Calculated properties

Ba1 Ge1 N2 in Cmce by DFT-r2SCAN -> electron Fröhlich coupling constant 1.41, electron polaron binding energy Ep 65 meV, electron polaron effective mass 0.45 mₑ, hole–LO-phonon Fröhlich coupling αh 2.87, hole polaron stabilization energy 133 meV, hole polaron effective mass 2.6 mₑ
SrLa3Se4 in Cmmm by r2SCAN+rVV10 -> Bader volume averaged over Sr sites 18.8 Å3, Bader volume averaged over La sites 23.7 Å3, Bader volume averaged over Se sites 34.5 Å3
Mg3W2Mo3N10 in R3m by DFT-r2SCAN -> V/N 9.6 Å³/atom
Ir5 Mn1 V4 in P4/mmm, point defect Ta_V (site 2 of 2), dopant: Ta, 25% by GAM -> density of states N(E) averaged over approximately EF ± 0.4 eV 0.975 states/eV per atom, degree of spin polarisation around EF 4.06 %, total spin moment per cell 5.01 μ_B, largest on-site spin moment 3.914 μ_B